When AuSrBaGe3 (No. 69) is calculated with r2SCAN, the density of states at the Fermi level with spin-orbit coupling is 0.17 per eV per atom. We ran r2SCAN on α-CaB2H8 (No. 70) (remark: has imaginary modes) and found that its optical dielectric constant is 2.64, its phonon contribution to the static permittivity is 2.94, its real part of the refractive index is 1.63, its birefringence is 0.040, its below-gap reflectance is 0.057 and its electronic polarizability αe is 8.81 Å³ per formula unit. When orthorhombic SnZnN2 (No. 33) is calculated with r²SCAN+rVV10, the phononic thermal conductivity κph parallel to the crystallographic a axis at 300 K from the BTE at the r2SCAN level is 47.16 W/m-K, the κph(300 K) parallel to b from the Peierls–Boltzmann equation at the r²SCAN level is 46.71 W/m-K, the c-axis phonon thermal conductivity κph at T = 300 K (Boltzmann transport equation, r²SCAN meta-GGA) is 48.59 W/m-K, the r2SCAN BTE mean free path Λ50 at 50% thermal conductivity accumulation at 300 K is 270.2 nm, the directionally averaged lattice thermal conductivity κl at 300 K for a monoisotopic composition (Peierls–Boltzmann equation, r2SCAN) is 55.79 W/m-K and the fractional four-phonon contribution to the inverse lifetime of heat-carrying phonons at 300 K from Boltzmann transport theory at the r2SCAN level is 5.7 %. We ran r2SCAN on Hf3ZrAs4 (P3m1) and found that its interband contribution to ε2 at 3 eV is 9.6 and its interband contribution to ε2 at 5 eV is 10. We ran LAK on NiRuAl3 (Cmmm) (1 + 1 superlattice) and found that its near-Fermi-level density of states (DOS, window half-width ≈ 0.4 eV) is 0.439 states/eV per atom. We ran r²SCAN+D3(BJ)-ATM+SOC on PtSSe (No. 12) ((100) in-plane biaxial strain of +1.2%) and found that its E_strained − E_unstrained is 3.765 meV per atom and its average in-plane stress (tensile positive) is 2.311 GPa. When TaAg3Se3S (No. 160) is calculated with HSE06, the optical dielectric constant is 4.75, the real part of the refractive index is 2.18, the birefringence is 0.020, the below-gap reflectance is 0.138 and the electronic polarizability αe is 30.3 Å³ per formula unit. We ran r²SCAN+U shifted to the HSE06 gap on WLaBa2O6 (No. 14) and found that its RI (long-wavelength limit) is 2.23, its optical dielectric constant is 4.95, its RI at 589 nm is 2.06, its Δn(λ → ∞) is 0.053, its Δn at 589 nm is 0.170 and its direct absorption edge (α = 1 μm⁻¹) is 1.56 eV. We ran PBEsol on Ga2In2Au7 (No. 12) (remark: doubtful) and found that its lattice parameter a is 12.03 angstrom. We ran r²SCAN shifted to the HSE06 gap on CsB7O12H2 (No. 15) and found that its RI (long-wavelength limit) is 1.53, its optical dielectric constant is 2.34, its RI at 589 nm is 1.54, its Δn(λ → ∞) is 0.064, its Δn at 589 nm is 0.066 and its Abbe number is 79. We ran HSE06+SOC on Ga2GeTe (No. 122) and found that its intrinsic σ/τ at 600 K is 0.00016 ×10¹⁸ per Ω m s and its intrinsic σ/τ at 900 K is 0.011 ×10¹⁸ per Ω m s. We ran r²SCAN+U on Sr3FeMoO7 (I4mm) and found that its heat of formation is -2.64 eV/atom. We ran r2SCAN on LaSeO3Cl (No. 11) and found that its mean bond length at the Se site for 3-fold coordination is 1.704 angstrom. When AlMgKSb2 (No. 12) is calculated with r²SCAN+rVV10, the Vzz at the K nucleus is -0.60 ×10²¹ V/m², the K quadrupolar asymmetry parameter ηQ is 0.67, the magnitude of the K quadrupole coupling constant is 0.870 MHz, the highest nuclear quadrupole resonance frequency of potassium is 0.467 MHz, the Vzz at the Mg nucleus is -0.70 ×10²¹ V/m² and the Mg quadrupolar asymmetry parameter ηQ is 0.64. We ran r²SCAN+rVV10 on P63/mmc AlTi4N3(0001) on F-43m ZnTe(100) (remark: this method failed a lab check: work of separation) and found that its work per unit area to separate the interface into two free surfaces is 2.23 J m-2. We ran r2SCAN on Bi2RhZr3Hf3 (No. 189) and found that its mean Bader charge on hafnium atoms is 0.99 e, its mean Bader charge on zirconium atoms is 1.00 e, its mean Bader charge on rhodium atoms is -2.61 e and its mean Bader charge on bismuth atoms is -1.69 e.